At the MACE-MPA-0 (machine-learned potential) level, CsLiMgS2 (space group C2/m, #12) shows a lowest optical phonon at the zone centre (negative if imaginary) of 40.46 cm⁻¹.
At the r2SCAN meta-GGA level, HfTi2N (space group Cmmm, #65) shows a mean linear thermal expansion (1000 K) of 7.0 ppm/K and a mean linear thermal expansion (1300 K) of 7.0 ppm/K.
At the r2SCAN meta-GGA level, Sr3Ni3Cu (space group Cmcm) shows a volume of 21.9 Å³/atom.
At the HSE06 hybrid DFT level, C11H16N2O3 (space group P-1) shows a calculated band gap of 4.16 eV.